compound & symmetry & case & method & result \\
\hline
RbCu2H3 & Cmcm & - & r²SCAN shifted to the HSE06 gap & absorption threshold for vertical transitions at α = 1 μm⁻¹ 2.85 eV; calculated E$_{onset}$ − E$_{g}$ 0.12 eV; absorption threshold for vertical transitions at α = 10 μm⁻¹ 3.13 eV; α$_{direct}$ at λ = 589 nm 0.00 per μm; maximum theoretical PV efficiency for a 0.5-micrometer-thick absorber (direct absorption only) 6.0 % \\
MnCeNa$_{2}$Se$_{4}$ & P2/m, no. 10 & - & DFT-r2SCAN & average electron effective mass 25.00 m_e \\
Au$_{2}$CaF$_{8}$ & Pnnm, no. 58 & - & DFT-r2SCAN & Ca-site V$_{zz}$ 2.29 ×10²¹ V/m²; electric field gradient asymmetry η at the calcium nucleus 0.02; magnitude of C$_{Q}$(Ca) 2.26 MHz; highest nuclear quadrupole resonance frequency of calcium 0.484 MHz \\
La$_{6}$As$_{2}$SeS$_{3}$ & C2/m, no. 12 & - & r²SCAN+rVV10 & optical dielectric constant (real part, 633 nm) 2.4; ε″(633 nm) 1.5 \\
HP-Bi2O3 & P31c & - & DFT-r2SCAN & upper-bound estimate of the polarization reversal barrier E$_{b}$ 214 meV atom⁻¹; polar double-well depth (upper bound) 214 meV atom⁻¹; upper bound on the ideal switching field 44.9 MV/cm; energy of the nonpolar reference structure relative to the polar phase 214 meV atom⁻¹ \\
(100)-oriented Sn$_{4}$Pd$_{2}$CaSr surface & Amm2, no. 38 & Sn-terminated, with CaPd beneath & DFT-r2SCAN & work function Φ 4.3 eV \\
Sn$_{4}$RuNiCa$_{2}$ & Amm2, no. 38 & - & DFT-r2SCAN & elastic constant C$_{44}$ 39.1 GPa; elastic constant C$_{55}$ 43.4 GPa; elastic constant C$_{66}$ 69.0 GPa \\
NiPt2Cu3 & Pmmm & - & DFT-HSE06 & calculated bandgap energy 0.0 eV \\
yttrium nickel borocarbide (YNi$_{2}$B$_{2}$C) & I4/mmm, no. 139 & (100) in-plane biaxial strain of +2.4% & DFT-HSE06 & D(E) averaged from about 0.2 eV below to about 0.2 eV above E$_{F}$ 0.424 states/eV per atom \\
(101)-oriented GaBiS$_{3}$ surface & P2$_{1}$/m, no. 11 & - & r²SCAN+rVV10 & surface ionization energy 6.0 eV \\
TlIrMgH$_{6}$ & P312, no. 149 & - & DFT-r2SCAN & Mg-site V$_{zz}$ 3.33 ×10²¹ V/m²; electric field gradient asymmetry η at the magnesium nucleus 0.00; magnitude of C$_{Q}$(Mg) 16.0 MHz; highest nuclear quadrupole resonance frequency of magnesium 4.81 MHz; Tl-site V$_{zz}$ -10.8 ×10²¹ V/m²; electric field gradient asymmetry η at the thallium nucleus 0.00 \\
RhYGe$_{3}$ & Pmn2$_{1}$, no. 31 & - & DFT-r2SCAN & density of states at the Fermi energy 0.25 per eV per atom \\